DFT-r2SCAN gives orthorhombic Al6Rh [Cmcm, no. 63] a permittivity at 633 nm (ε1) of -9.8 and a permittivity at 633 nm (ε2) of 39.
DFT-HSE06 gives K2Cd3Ge2S8 [C2] a computed band gap of 2.83 eV.
PET-OMAD-S (machine-learned potential) gives monoclinic MoNbW4 [C2/m, no. 12] a lowest optical phonon at the zone centre (negative if imaginary) of 145.0 cm⁻¹.
DFT-r2SCAN gives monoclinic Bi2IrMg8 [C2/m, no. 12] a states at the Fermi level per eV per atom of its element (Ir 5d) of 0.41, a states at the Fermi level per eV per atom of its element (Bi 6s) of 0.023 and a states at the Fermi level per eV per atom of its element (Bi 6p) of 0.11.
G0W0 with spin-orbit coupling predicts that rhombohedral Ba2HgO6Te [R-3, no. 148] has a computed band gap of 1.95 eV.
DFT-r2SCAN gives BaMnGe [P4/nmm] (remark: doubtful: it relaxed to a cell whose proportions differ from the given one's by over 8%) a net moment of 1.37 μB/atom.
DFT-r2SCAN predicts that orthorhombic Ba2Eu2O8PtZn [Pnma, no. 62] has a sizes of spin moments (with spin-orbit coupling, Eu) of 5.93 μB and a net spin moment (with spin-orbit coupling) of 11.96 μB per formula unit.
r2SCAN+rVV10 gives monoclinic HfNb3Se2 [C2/m, no. 12] a volume of 20.0 Å³/atom.